Computed values

## ZrS2 [P21/c]
PET-MAD-S 1.6 (machine-learned potential) results
cell volume (12 atoms): 251.0 Å³
volume per atom: 20.92 Å³

## WTi3N6 [Fdd2]
DFT-r2SCAN results
cell volume (Z = 8): 892.8 Å³

## silver [Fm-3m]
DFT-PBE results
cell volume: 71.33 Å³
number of atoms in the cell: 4

## Li4OBr2 [I4/mmm]
DFT-r2SCAN results
cell volume: 208.7 Å³
number of formula units Z: 2

## NiAl4 [R-3m]
DFT-HSE06 results
cell volume (hexagonal axes, Z = 3): 220.4 Å³

## quartz-type germania
SevenNet-0 (machine-learned potential) results
cell volume (9 atoms): 128.9 Å³
volume per atom: 14.32 Å³

## NbLiCl3 [R3c]
DFT-r2SCAN results
cell volume (hexagonal axes, Z = 6): 626.1 Å³

## V3NbCo4 [I4/mmm]
HSEsol results
cell volume: 185.0 Å³
number of formula units Z: 2

## magnesium titanate [P4mm]
DFT-PBEsol results
cell volume (Z = 1): 61.20 Å³

## PdSr2Ge [Amm2]
DFT-r2SCAN results
cell volume: 232.0 Å³
number of atoms in the cell: 8

## IrOs2Re4 [Cmcm]
DFT-r2SCAN results
cell volume (Z = 4): 402.4 Å³
volume per atom: 14.37 Å³

## Rb2FeZnF6 [R3m]
PBE+U results
cell volume (hexagonal axes, 60 atoms): 955.8 Å³

## AlGa4N3P2 [C2]
DFT-PBEsol results
cell volume (Z = 2): 285.2 Å³

## BeMg3Te4 [P-43m]
DFT-PBEsol results
cell volume: 242.2 Å³
number of formula units Z: 1

## AcNiCeKO6 [F-43m]
r2SCAN+rVV10 results
cell volume (Z = 4): 526.8 Å³

## wurtzite zinc selenide
PET-OMAD-S (machine-learned potential) results
cell volume (4 atoms): 89.50 Å³
volume per atom: 22.37 Å³